Formula & Space group & Functional & Remark & Result \\
\hline
FeO & R-3m & PBEsol & - & unit cell volume (hexagonal axes, Z = 3) 55.45 Å³ \\
Zr2Al3 & Fdd2 & EAM (force field) & doubtful: it relaxed to a cell whose proportions differ from the given one's by over 8% & volume of the unit cell (40 atoms) 799.0 Å³; volume per atom 19.98 Å³ \\
Na2SO3 & P-3 & r2SCAN & - & unit-cell volume 155.6 Å³; number of atoms in the cell 12 \\
BaSO4 & R3m & r2SCAN & - & volume of the unit cell (hexagonal axes, 18 atoms) 272.9 Å³ \\
L12 Pt3Pb & Pm-3m & PET-OMAD-S (machine-learned potential) & - & volume of the conventional unit cell 67.39 Å³; number of formula units Z 1 \\
Y2Sc2Ru3H2 & I4/mmm & r2SCAN & - & unit-cell volume (Z = 2) 291.8 Å³ \\
L12 Pt3Sn & - & LAK & - & unit cell volume (4 atoms) 67.86 Å³ \\
cubic perovskite CsCdF3 & Pm-3m & SevenNet-0 (machine-learned potential) & - & unit-cell volume (Z = 1) 95.32 Å³; volume per atom 19.06 Å³ \\